Crystal, Symmetry, Case, Theory, Remark, Surface energy [J/m²]
Y2Bi2O7, P21, "(101) surface, ending in 3 O over Bi, BiO2, BiO, YO2, BiO, Y, YO2 and YO3", r2SCAN, -, 0.68
LaPdIn₂ (001), "Cmcm, #63", 18.7 Å film, PBEsol, -, 1.14
CuTcO₄ (211), "Fd-3m, #227", -, r2SCAN+U+rVV10, -, 0.42
Tl₂PbZrS₄ (100), "C2/c, #15", -, r2SCAN, may be polar, 0.66
NbRh₄In₃ (116), "I4/mmm, #139", -, r2SCAN, -, 1.44
NiAl₅ (10-10), "P-3m1, #164", 4.9 Å film, r2SCAN, -, 1.10
SiB₅C (111), "C2/m, #12", -, r2SCAN, -, 2.73
Mg₈MoCd₇AlSn₁₅As₃₂ (001), "P-4, #81", -, r2SCAN+rVV10, -, 0.82
PtAl₃O₆H₂ (0001), "P-3m1, #164", -, r2SCAN, -, 0.71
Ba₂CdAs₂ (010), "Cmc2₁, #36", -, r2SCAN+rVV10, -, 0.76
Ni2GeO4, Fd-3m, "(311) surface, ending in half a plane of Ni over 4 O", r2SCAN+U, -, 1.84
Li₂Ni₂Ga₃ (01-15), "R3m, #160", no spin, r2SCAN, -, 0.76
CoAl₃ (210), "Pnma, #62", no spin, r2SCAN, -, 1.78
Ti₂NbSi₆ (110), "C222, #21", "outermost layer half a layer of Ti, subsurface 2 Si", r2SCAN, -, 1.98
Mg₂Ir₂Al (100), "Immm, #71", 7.8 Å film, optPBE-vdW, -, 1.82
Sb4(AsO4)(PO4)3, Cm, (021) surface, r2SCAN+rVV10, -, 0.63
Bi₄(O₂)F₁₀ (-111), "P-1, #2", -, r2SCAN+rVV10, perhaps lowered by a distortion, 0.57
Bi₂TeS₂ (0001), "R3m, #160", -, r2SCAN+rVV10, -, 0.18
KMgP (101), "P4/nmm, #129", "outermost layer K, subsurface Mg", r2SCAN, -, 0.54
SrCaAuBi, P4/nmm, (112) surface, r2SCAN, -, 0.56
orthorhombic WP₂ (100), -, "outermost layer half a layer of WP₂, subsurface WP₂", r2SCAN, -, 2.21
Mg₂HgTe₃ (100), "Imm2, #44", -, r2SCAN+rVV10, -, 0.40
MgHg₂CdSe₄ (001), "I-42m, #121", "outermost layer half a layer of Hg, subsurface 2 Se", r2SCAN+rVV10, -, 0.28
Hg₂SiS₄ (101), "I-42m, #121", 15.1 Å film, PET-OMat-S (machine-learned potential), -, 0.09
HgC₄F₆ (10-2), "P-1, #2", -, r2SCAN+rVV10, -, 0.20
MnNi₂ (511), "Cmmm, #65", -, r2SCAN, -, 2.27
alpha-LiGaO₂ (10-14), -, -, r2SCAN, -, 0.89
CoAuCu₄Sn₆ (10-10), "P-3m1, #164", 3.5 Å film, r2SCAN, doubtful, 0.73
TiV₂ (110), "I4/mmm, #139", -, PBEsol, -, 2.36
Sr₅CaO₆ (131), "C2/m, #12", "outermost layer Sr₅CaO₆, subsurface Sr₅CaO₆", r2SCAN, -, 0.63
La₁₆Pd₁₅AuSb₃₂ (110), "I-42m, #121", -, r2SCAN+rVV10, -, 1.05
Gd2Si2O7, P-1, "(01-1) surface, ending in O over O and GdO", r2SCAN, -, 1.17